crystal & space group & system & theory & result \\
\hline
orthorhombic Sr-Mg-Ir-Ga compound Sr₂MgIr₂Ga & Ibam & - & r²SCAN & atomic volume 23 A^3/atom \\
K2(H6TeO6)(SeO4) & C2/c & - & r²SCAN shifted to the HSE06 gap & refractive index along the b axis at 589 nm 1.59; refractive index at 589 nm nearly normal to the ab plane 1.60; n(589 nm) at 6° from the a axis 1.61 \\
orthorhombic Mg-Zr-Co compound MgZrCo & Cmcm & - & r²SCAN & magnitude of the Zr quadrupole coupling constant 16.0 MHz; Zr NQR frequency ν_NQR (highest line) 4.69 MHz; Vzz at the Co nucleus 5.80 ×10²¹ V/m²; EFG asymmetry parameter η at the Co site 0.35; magnitude of the Co quadrupole coupling constant 58.9 MHz; Co NQR frequency ν_NQR (highest line) 12.5 MHz \\
TaCuAl & Imma & - & GAM & average DOS within approximately ±0.2 eV of the Fermi level 0.548 states/eV per atom \\
wurtzite AlN & P63mc & vacancy of Al next to a vacancy of N & PBE0 & (3+/2+) charge transition level above the VBM 0.77 eV; (2+/1+) charge transition level above the VBM 1.56 eV; (1+/0) charge transition level above the VBM 2.07 eV; acceptor ionization energy (0/1-) 2.76 eV; (1-/2-) charge transition level above the VBM 2.96 eV \\
hexagonal La-Ni-Al compound LaNiAl₉ & P6₃/mmc & - & r²SCAN & Bader partial charge averaged over La sites 1.33 e; Bader partial charge averaged over Ni sites -4.19 e; Bader partial charge averaged over Al sites 0.32 e \\
cubic titanium vanadium oxide TiV₂O₇ & Pa3̄ & - & r²SCAN+U+rVV10 & bulk elastic modulus 58 GPa \\
Zr3CoSi2 & Pnma & - & r²SCAN & density of electronic states at εF 0.54 per eV per atom \\